First-principles data

formula & symmetry & case & method & cutoff frequency for 50% of the phonon heat transport [cm-1] & cutoff frequency for 90% of the phonon heat transport [cm-1] \\
\hline
Sr6Se5S & C2/m & at 600 K & r²SCAN+rVV10 & 59 & 110 \\
hexagonal Mn3Ga & - & temp. 300 K & r2SCAN & 132 & 190 \\
AgBiZrS4 & #74 & temp. 300 K & r2SCAN & 27 & 102 \\
Gd2IrO6 & #19 & temp. 300 K & r2SCAN & 43 & 91 \\
Ru2TiGe & #225 & temp. 300 K & r2SCAN & 138 & 215 \\
CuScZrSe4 & #74 & temp. 300 K & r2SCAN & 35 & 98 \\
CsYbS2 & #166 & temp. 300 K & r²SCAN+rVV10 & 60 & 99 \\
germanium monotelluride & #62 & temp. 600 K & r²SCAN+rVV10 & 41 & 79 \\
Sr6N2Te3 & R-3c & at 300 K & r²SCAN+rVV10 & 40 & 125 \\
BaMn(SO4)2 & #148 & temp. 300 K & r²SCAN+U & 53 & 149 \\
Ca2NiTeO6 & #14 & temp. 300 K & r²SCAN+U & 80 & 188 \\
SrAsO3 & #1 & temp. 300 K & r2SCAN & 38 & 160 \\
CsSmSiS4 & #19 & temp. 600 K & r²SCAN+rVV10 & 35 & 150 \\
La2CuAlS5 & Cmc21 & at 300 K & r2SCAN & 49 & 164 \\
KLiSe & #129 & temp. 300 K & r2SCAN & 71 & 122 \\
Ag3TaTe4 & #215 & temp. 600 K & r²SCAN+rVV10 & 16 & 36 \\